We ran DFT-PBE on Cu Σ5(210) with Ca and S and found that its interfacial separation energy is 1.39 J m-2, its grain-boundary segregation energy E_seg is -1.83 eV per solute, its embrittling energy is 0.872 eV per solute and its segregation energy for the most loosely bound solute is -1.90 eV. When the type-A NiSi2/Si interface with Pd first and a doping concentration of 2.5 × 10²⁰ cm⁻³ is calculated with DFT-PBEsol, the interfacial separation energy is 2.20 J m-2. When Pt on BO2-ended BaZrO3 at +0% strain, with Ca in its skin, Ru first is calculated with PBEsol, the interfacial separation energy is 3.16 J m-2. We ran PBEsol rigid separation on the HfN metal gate on 1.8 nm of HfO2 over 0.7 nm of SiO2 with 1 zirconium atom(s) in the capping plane and with 3 oxygen-plane and 4 contact-plane sites vacant and found that its interfacial separation energy is 8.48 J m-2. When the Σ7(21-30) GB in Ru with co-segregated B and Be is calculated with DFT-PBE, the interfacial separation energy is 5.14 J m-2, the grain-boundary segregation energy E_seg is -1.90 eV per solute, the embrittling energy is -0.244 eV per solute and the segregation energy for the most loosely bound solute is -1.78 eV.